First-principles data

| Compound | Symmetry | Functional | Result |
|---|---|---|---|
| monoclinic EuPO₄ | - | DFT-r2SCAN | average Bader volume of Eu 14.6 Å3; average Bader volume of P 2.7 Å3; average Bader volume of O 13.5 Å3 |
| Ca7Ge2NbN9 | P21/m | DFT-r2SCAN | average Bader volume of Ca 12.6 Å3; average Bader volume of Ge 9.1 Å3; average Bader volume of Nb 11.9 Å3; average Bader volume of N 17.6 Å3 |
| CuPtSe₃ | C2/m | DFT-r2SCAN | average Bader volume of Cu 14.4 Å3; average Bader volume of Pt 17.6 Å3; average Bader volume of Se 23.1 Å3 |
| Sr₂CaAl₂P₄ | C2/m | DFT-r2SCAN | average Bader volume of Sr 20.2 Å3; average Bader volume of Ca 13.2 Å3; average Bader volume of Al 6.5 Å3; average Bader volume of P 35.9 Å3 |
| C₁₂H₁₂Cl₆Cu₂Zr | P2₁/m | r2SCAN+rVV10 | average Bader volume of Zr 11.7 Å3; average Bader volume of Cu 12.7 Å3; average Bader volume of C 11.1 Å3; average Bader volume of H 6.5 Å3; average Bader volume of Cl 29.2 Å3 |
| HfZr₂Sb₃ | Cmcm | DFT-r2SCAN | average Bader volume of Hf 18.5 Å3; average Bader volume of Zr 16.5 Å3; average Bader volume of Sb 29.7 Å3 |
| Ba₂In₃Ge | Pmm2 | DFT-r2SCAN | average Bader volume of Ba 31.1 Å3; average Bader volume of In 35.5 Å3; average Bader volume of Ge 34.7 Å3 |
| LiPdGa₂ | Fm3̄m | DFT-r2SCAN | average Bader volume of Li 3.2 Å3; average Bader volume of Pd 20.6 Å3; average Bader volume of Ga 16.6 Å3 |
| K₂TiSi₆O₁₅ | Cc | DFT-r2SCAN | average Bader volume of K 21.5 Å3; average Bader volume of Ti 6.7 Å3; average Bader volume of Si 2.8 Å3; average Bader volume of O 17.4 Å3 |
| HfCoAl3 | Pnma | DFT-r2SCAN | average Bader volume of Hf 17.1 Å3; average Bader volume of Co 28.7 Å3; average Bader volume of Al 10.7 Å3 |
| C₁₃H₁₂ClNO | P1̄ | r2SCAN+rVV10 | average Bader volume of C 10.3 Å3; average Bader volume of H 5.9 Å3; average Bader volume of O 15.6 Å3; average Bader volume of N 12.1 Å3; average Bader volume of Cl 32.1 Å3 |
| CaPt₂In₃ | Pn3̄m | DFT-r2SCAN | average Bader volume of Ca 13.3 Å3; average Bader volume of Pt 29.1 Å3; average Bader volume of In 22.6 Å3 |
| YSc₂Sn | Cmcm | DFT-r2SCAN | average Bader volume of Y 19.0 Å3; average Bader volume of Sc 19.3 Å3; average Bader volume of Sn 44.3 Å3 |
| CsGe₂SbCl₈ | P1̄ | r2SCAN+rVV10 | average Bader volume of Cs 37.5 Å3; average Bader volume of Ge 20.8 Å3; average Bader volume of Sb 18.6 Å3; average Bader volume of Cl 31.6 Å3 |
| CsNa₂CuCl₄ | Cmcm | r2SCAN+rVV10 | average Bader volume of Cs 35.3 Å3; average Bader volume of Na 9.3 Å3; average Bader volume of Cu 14.2 Å3; average Bader volume of Cl 32.7 Å3 |
| Pd₃InP | P1 | DFT-r2SCAN | average Bader volume of Pd 17.5 Å3; average Bader volume of In 17.4 Å3; average Bader volume of P 14.3 Å3 |
| C10H8CaO11Zn | P2/c | r2SCAN+rVV10 | average Bader volume of Ca 11.9 Å3; average Bader volume of Zn 10.0 Å3; average Bader volume of H 3.3 Å3; average Bader volume of C 7.6 Å3; average Bader volume of O 15.8 Å3 |
| HgAu₂Cl₈ | C2/c | r2SCAN+rVV10 | average Bader volume of Hg 20.2 Å3; average Bader volume of Au 19.6 Å3; average Bader volume of Cl 28.4 Å3 |
| KNa2NpO5 | Immm | DFT-r2SCAN | average Bader volume of K 20.6 Å3; average Bader volume of Na 9.1 Å3; average Bader volume of Np 13.0 Å3; average Bader volume of O 17.5 Å3 |
| Ti₁₀CrSb₅ | I422 | DFT-r2SCAN | average Bader volume of Ti 12.9 Å3; average Bader volume of Cr 18.6 Å3; average Bader volume of Sb 28.6 Å3 |
| Eu₃Ga₈ | Immm | DFT-r2SCAN | average Bader volume of Eu 21.1 Å3; average Bader volume of Ga 22.2 Å3 |
| Sn₂Se₃ | R3̄c | r2SCAN+rVV10 | average Bader volume of Sn 20.0 Å3; average Bader volume of Se 32.2 Å3 |
| Ba₂Zr₆BCl₁₇ | I4/m | r2SCAN+rVV10 | average Bader volume of Ba 27.2 Å3; average Bader volume of Zr 13.2 Å3; average Bader volume of B 16.3 Å3; average Bader volume of Cl 29.0 Å3 |
| V2Rh3Pt3 | Pmmm | DFT-r2SCAN | average Bader volume of V 9.1 Å3; average Bader volume of Rh 14.7 Å3; average Bader volume of Pt 16.9 Å3 |
| MgTaOsAl | F4̄3m | DFT-r2SCAN | average Bader volume of Mg 5.0 Å3; average Bader volume of Ta 16.3 Å3; average Bader volume of Os 32.3 Å3; average Bader volume of Al 8.2 Å3 |
| SrMg₃Ga₂ | C2/m | DFT-r2SCAN | average Bader volume of Sr 22.0 Å3; average Bader volume of Mg 9.7 Å3; average Bader volume of Ga 46.8 Å3 |
| ScMn2Pd8 | C2/m | DFT-r2SCAN | average Bader volume of Sc 9.8 Å3; average Bader volume of Mn 11.2 Å3; average Bader volume of Pd 16.9 Å3 |
| La₂CdCoO₆ | R3̄ | r2SCAN+U | average Bader volume of La 18.0 Å3; average Bader volume of Cd 12.7 Å3; average Bader volume of Co 6.6 Å3; average Bader volume of O 11.9 Å3 |
| AuTl₂ | I4/mcm | DFT-r2SCAN | average Bader volume of Au 23.3 Å3; average Bader volume of Tl 26.7 Å3 |
| Zr₄Bi₂AsP | P3̄m1 | DFT-r2SCAN | average Bader volume of Zr 15.4 Å3; average Bader volume of Bi 33.9 Å3; average Bader volume of As 26.4 Å3; average Bader volume of P 24.7 Å3 |
| Y4Cu3Au | Pmm2 | DFT-r2SCAN | average Bader volume of Y 17.4 Å3; average Bader volume of Cu 25.4 Å3; average Bader volume of Au 31.6 Å3 |
| Cs₂AgHgCl₆ | I4/mmm | r2SCAN+rVV10 | average Bader volume of Cs 37.6 Å3; average Bader volume of Ag 16.4 Å3; average Bader volume of Hg 19.5 Å3; average Bader volume of Cl 29.8 Å3 |